Within vdW-DF, MgI2 in No. 166 is found to have a unit cell volume (hexagonal axes, 9 atoms) of 331.1 Å³. Within DFT (r2SCAN), SnTi3 in No. 223 is found to have a conventional cell volume (Z = 2) of 142.9 Å³. Within DFT-PBEsol, Cd3Zn2S5 in R3m is found to have a unit cell volume (hexagonal axes) of 672.7 Å³ and a number of formula units Z of 3. Within AM05, TiSiO4 in No. 119 is found to have a cell volume V (Z = 2) of 121.1 Å³. Within hybrid DFT (HSE06), ZrTiSe4 in P-1 is found to have a volume of the unit cell of 271.3 Å³ and a number of formula units Z of 2. Within hybrid DFT (HSE06), CoFeRe in No. 156 (remark: doubtful) is found to have a unit-cell volume (3 atoms) of 39.80 Å³ and a volume per atom of 13.27 Å³. PdHf4C3 in No. 194 was studied in DFT (r2SCAN), where its unit-cell volume (Z = 2) equals 225.1 Å³. ZnLi3 in No. 139 was studied in hybrid DFT (HSE06), where its unit cell volume equals 134.2 Å³ and its number of atoms in the cell equals 8. Within SOGGA, TaW3Ru2 in Cmm2 is found to have a conventional cell volume (12 atoms) of 182.6 Å³. Within PET-MAD-S 1.6 (machine-learned potential), TiSeN2S in No. 119 is found to have a conventional cell volume (10 atoms) of 143.9 Å³. Fe13Ge3 in No. 221 was studied in DFT (r2SCAN), where its volume of the unit cell equals 191.8 Å³, its number of atoms in the cell equals 16 and its volume per atom equals 11.99 Å³. PtNiCuRu in Pmmm was studied in DFT-PBEsol, where its unit cell volume (4 atoms) equals 50.46 Å³ and its volume per atom equals 12.62 Å³. Within DFT (r2SCAN), VSi2 in No. 139 is found to have a cell volume V (Z = 2) of 75.42 Å³. ScTlTe2 in No. 166 was studied in PET-OMat-S (machine-learned potential), where its unit cell volume (hexagonal axes, 12 atoms) equals 386.3 Å³ and its volume per atom equals 32.19 Å³. Within hybrid DFT (HSE06), YAu2Si2 in I4/mmm is found to have a conventional cell volume (10 atoms) of 183.3 Å³. Sb3AsS6 in No. 26 was studied in r2SCAN+rVV10, where its unit cell volume (Z = 2) equals 480.2 Å³. Within r2SCAN+rVV10, K3YPu2S6 in C2/m is found to have a unit cell volume of 632.9 Å³, a number of atoms in the cell of 24 and a volume per atom of 26.37 Å³. Within DFT (r2SCAN), Au14CuMg in No. 123 is found to have a unit cell volume of 273.9 Å³ and a number of atoms in the cell of 16. ZrRu2O6 in P21/c was studied in DFT (r2SCAN), where its unit cell volume (72 atoms) equals 788.4 Å³. Within DFT (r2SCAN), Nb6Mn3O11 in No. 164 is found to have a unit cell volume (20 atoms) of 243.6 Å³. Within DFT (r2SCAN), Mn3Cu3S8 in No. 166 is found to have a conventional cell volume (hexagonal axes) of 708.5 Å³ and a number of atoms in the cell of 42. Ba3Ge2N2 in P21/m was studied in r2SCAN+rVV10, where its unit cell volume (Z = 2) equals 358.1 Å³. Within hybrid DFT (HSE06), GeSi3 in No. 122 is found to have a unit cell volume of 331.7 Å³ and a number of formula units Z of 4. GeSSe in No. 12 was studied in PET-OMat-S+D3(BJ) (machine-learned potential), where its unit cell volume (12 atoms) equals 326.4 Å³.